DFT results

Calculations on Al5O8 in P63mc with r2SCAN yield a shortest Al–O distance of 1.80 angstrom. With r2SCAN, we obtain for cubic RhInSb in F$\bar{4}$3m a volume-normalized absorption cross section of a small nanosphere in water (400–700 nm) of 19 μm²/μm³ and a volume-normalized absorption cross section of a small nanosphere in water (700–1350 nm) of 8.0 μm²/μm³. Calculations on LaRuIn2 in Cmcm with r2SCAN yield a 5d orbital population per La atom (occupied states) of 2.1, a DOS-weighted average of E − E$_F$ over occupied La 5d states of -2.58 eV, a 4f orbital population per La atom (occupied states) of 0.3, a DOS-weighted average of E − E$_F$ over occupied La 4f states of -1.48 eV, a 4d orbital population per Ru atom (occupied states) of 7.5 and a DOS-weighted average of E − E$_F$ over occupied Ru 4d states of -1.90 eV. With r2SCAN, we obtain for hexagonal Mg$_7$Zr in P$\bar{6}$m2 a saturation magnetisation μ_0M_s of 0.065 T and a degree of spin polarisation at the Fermi energy of -28 %. Calculations on Ba6PtZn2 in P21/c with r2SCAN yield an enthalpy of formation of -0.3 eV atom⁻¹. Calculations on monoclinic LiSr$_3$IrO$_6$ in C2/c with r2SCAN yield an average iridium spin moment with its induced spin polarisation included of 1.9 μB. Calculations on tetragonal LaCr$_2$Si$_2$ in I4/mmm (uniaxial strain ε = -1.6% along [110]) with PBEsol yield a net magnetic moment μ of 0.0 μB/atom. With r2SCAN, we obtain for orthorhombic Sc$_2$ZnP in Amm2 a Fermi-level DOS projected onto Sc 3d orbitals (per eV per Sc atom) of 0.98, a Fermi-level DOS projected onto Zn 3d orbitals (per eV per Zn atom) of 0.018 and a Fermi-level DOS projected onto P 3p orbitals (per eV per P atom) of 0.051. With r²SCAN shifted to the HSE06 gap, we obtain for CuPaS3 in Cmcm a calculated optical absorption onset relative to E$_g$ of 0.20 eV, a direct absorption edge (α = 10 μm⁻¹) of 1.91 eV, a direct optical absorption coefficient α at λ = 589 nm of 25 per μm and an ideal solar cell efficiency η (thickness L = 0.5 μm, direct absorption) of 24.4 %. Calculations on Ca2N2S in C2/c with r²SCAN+SOC yield a density of states within about 0.4 eV of the Fermi energy of 0.501 states/eV per atom. Calculations on monoclinic IrPd$_3$B$_2$ in C2/m with r2SCAN (remark: metallic, and in good metals electrons carry most of the heat) yield a bulk modulus divided by modulus of rigidity of 3.80, a P-wave velocity V$_P$ of 4.78 km s⁻¹, a transverse acoustic velocity of 2.11 km s⁻¹, a Debye-averaged speed of sound of 2.38 km s⁻¹, a Debye temp. of 304 K and a minimum lattice thermal conductivity κ$_{min}$ of 0.92 W m-1 K-1. With r2SCAN, we obtain for hexagonal TiMnSn in P6$_3$/mmc a free-carrier plasma frequency of 4.22 eV, an rms band velocity at the Fermi level of 4.52 ×10⁵ m/s, a ρ$_{0λ}$ product of 13.8 ×10⁻¹⁶ Ω m², a smallest principal plasma frequency of 3.42 eV, a maximum plasma energy ħω_p of 5.47 eV and a ρ$_{0λ}$ along the best axis of 9.66 ×10⁻¹⁶ Ω m².